| crystal | symmetry | system | functional | result |
|---|---|---|---|---|
| antiperovskite CCo3Sn | - | (111)-oriented surface | r2SCAN | specific surface energy 1.7 J/m2 |
| Al3Pd2Sc3 | No. 189 | - | r2SCAN | plasma frequency ωp 3.89 eV; Fermi velocity vF (rms) 4.27 ×10⁵ m/s; bulk resistivity × electron mean free path 15.5 ×10⁻¹⁶ Ω m²; minimum plasma frequency 2.75 eV; maximum plasma energy ħω_p 5.49 eV; ρ × λ (best axis) 8.56 ×10⁻¹⁶ Ω m² |
| Cu2InMnSe4 | I-42m | Ti substituting for Mn, 1 in 4 | r2SCAN | ΔE_sub -1.1 eV |
| GaGe2La2 | No. 12 | - | r2SCAN | elastic constant C11 135 GPa; elastic constant C12 19.3 GPa; elastic constant C13 30.1 GPa; elastic constant C22 131 GPa; elastic constant C23 56.9 GPa; elastic constant C33 121 GPa |